{"formula": "RbNaBe2F6", "sg": "P21", "xc": "PBEsol", "density [g/cm3]": 2.64}